DFT results

crystal, symmetry, experiment, method, remark, result
Zn4B6O13, I-43m, refractive index = 1.7464 (at 589 nm), r²SCAN, -, optical dielectric constant 3.11; ionic dielectric constant 4.22; refractive index n 1.76; birefringence 0.000; below-gap reflectance 0.076; clamped-ion polarisability 20.5 Å³ per formula unit
monoclinic Na2Cr2PaS6, "C2/m, no. 12", -, r²SCAN, -, volume 21.4 Å^3/atom
Cmcm HfSi2(010) on R-3c Al2O3(11-23), -, -, r²SCAN+rVV10, this method failed a lab check: work of separation, work of separation 2.12 J/m^2
Fe5Ni2Pt, I4/mmm, -, r²SCAN, -, Vzz(Ni) -0.76 ×10²¹ V/m²; asymmetry parameter of the electric field gradient at Ni 0.00; absolute value of eQV_zz/h at the nickel nucleus 2.96 MHz; maximum nickel nuclear quadrupole resonance (NQR) frequency 1.48 MHz